Calculated properties

According to PET-MAD-S 1.6 (machine-learned potential), CsRbF4 (Cmmm) has a unit cell volume of 246.6 Å³, a number of formula units Z of 2 and a volume per atom of 20.55 Å³.
At the DFT-PBE level, Ba2HfReO6 (P4/mmm) shows a volume of the unit cell of 141.0 Å³ and a number of atoms in the cell of 10.
At the BLYP level, scheelite-type sodium periodate shows a cell volume V of 379.9 Å³ and a number of formula units Z of 4.
At the r2SCAN-L level, Sr2CdSi (Amm2) shows a unit-cell volume (Z = 2) of 253.1 Å³.
At the DFT-r2SCAN level, cubic strontium fluoride shows a unit-cell volume (12 atoms) of 193.0 Å³.
According to PET-OMat-S (machine-learned potential), NaCs3BrICl2 (P4/mmm) has a volume of the unit cell of 373.4 Å³ and a number of formula units Z of 1.
At the DFT-HSE06 level, GaAl2As3 (Immm) shows a volume of the conventional unit cell (12 atoms) of 221.2 Å³ and a volume per atom of 18.43 Å³.
According to DFT-r2SCAN, NaLaSn2O6 (Fm-3m) has a cell volume of 524.3 Å³ and a number of atoms in the cell of 40.